Calculated properties

Within r2SCAN, Hf6Se2Zn (P-62m) is found to have a plasma frequency of 2.36 eV, a rms Fermi velocity of 3.17 ×10⁵ m/s, a resistivity times mean free path of 30.0 ×10⁻¹⁶ Ω m², a lowest plasma frequency of 2.29 eV, a highest plasma frequency of 2.49 eV and a resistivity times mean free path along best axis of 28.6 ×10⁻¹⁶ Ω m².

Ru2VIn (P4/mmm) was studied in r2SCAN, where its theoretical band gap equals 0.00 eV.

A vacancy on the Se sublattice in AgCu2NbSe4 (P-42m) (at the allowed chemical potentials that minimize its formation energy) was studied in r2SCAN+rVV10 with HSE06 band edges (remark: further charges may be stable), where its formation energy with Fermi level in mid gap equals 3.19 eV.

K2O14Pu3Te2 (P-1) was studied in r2SCAN, where its effective density of valence states at 300 K equals 3.8e+20 per cm³, its distance to the next valence band of its spin equals 0.18 eV and its distance to the valence top of the other spin equals 0.56 eV.

BiV (Cmcm) was studied in r2SCAN+rVV10, where its energy of formation equals 0.02 eV per atom.

KNaNbO5Pr (P4/nmm) was studied in r2SCAN (remark: 4f levels left out), where its energy above hull equals 0.0 meV/atom and its density equals 4.55 g/cm³.

Within r2SCAN+rVV10, C12H10CdN2O4 (I4_122) is found to have a powder d of 0.00 pm/V and a largest d with pump and harmonic polarised alike of 0.00 pm/V.

Within r2SCAN+rVV10, averaged at 300 K, As2BeGe (I-42d) is found to have a mean hole mass of 0.32 mₑ.